First-principles data

According to r2SCAN+rVV10, Al3In2As5 [Imm2, No. 44] has a computed minimum direct energy gap of 1.470 eV. At the HSE06 level, lanthanum mononitride [P6_3/mmc, No. 194] shows a computed minimum direct energy gap of 1.288 eV. According to HSE06, Ga2BAs3 (100) [I-4m2, No. 119] (t_film = 9.4 Å) has a computed minimum direct energy gap of 1.222 eV. According to HISS, SrScF5 [P-1] (on the lattice of SrAuF5) has a computed minimum direct energy gap of 7.241 eV.